## HfCs2Br4Cl2 (C2/m)
r2SCAN+rVV10 shifted to the HSE06 gap results
energy at which direct absorption first reaches 1 per micrometre: 4.70 eV
calculated energy difference ΔE (absorption onset minus band gap): 0.19 eV
energy at which direct absorption first reaches 10 per micrometre: 4.76 eV
α_dir(589 nm): 0.00 per μm
theoretical maximum power conversion efficiency of a 0.5 μm thick solar cell from direct absorption: 0.0 %

## CuB2C8N8 (C2/m)
r2SCAN+rVV10 results
electron effective mass along the b axis: 5.8 mₑ

## rock-salt YBi (Fm-3m)
r²SCAN results
phonon energy at which the cumulative resistivity at 77 K reaches 50% of its total: 17 meV

## PbO2 (Pnma), sodium-for-lead substitution (Na_Pb), 1 of 8 replaced
r²SCAN results
density of electronic states g(E) within roughly 0.4 eV on either side of the Fermi level: 0.926 states/eV per atom

## CuCe3S6 (Cmc21)
r²SCAN results
effective mass of electrons: 25.00 mₑ

## ZnIn2GeAs4 (I-42m)
r2SCAN+rVV10 results
magnetic moment: 0.00 μB per atom

## C4HCl2NO2 (P21/c)
r2SCAN+rVV10 results
energy above the convex hull: 174 meV per atom
atomisation energy per atom: 5.05 eV per atom
crystal density: 1.98 g/cm^3

## BaSr2O3 (P-3m1), Sr vacancy
r2SCAN with HSE06 band edges results
remark: further charges may be stable
(-/2-) defect level above the top of the valence band: 1.27 eV
(-/2-) defect level below the bottom of the conduction band: 2.88 eV

## Cu2Sr3 (R-3)
r²SCAN results
mean Bader effective charge QB of Sr: 1.04 e
mean Bader effective charge QB of Cu: -1.57 e

## Co4La8Sr (I4/m)
r²SCAN results
hyperbolic bandwidth: 0.00 eV
average interband dielectric loss factor ε″ over the 800–2500 nm band: 40

## Pb3SnIn4 (C222)
MACE-MPA-0 (machine-learned potential) results
transverse elastic wave velocity in the polycrystal: 0.836 km/s
Debye temperature from elastic constants: 91.75 K

## Ba3In2H6P6O18 (R-3)
r²SCAN results
avg. Bader vol. (Ba): 25.2 Å3
avg. Bader vol. (In): 11.1 Å3
avg. Bader vol. (H): 10.4 Å3
avg. Bader vol. (P): 3.6 Å3
avg. Bader vol. (O): 16.3 Å3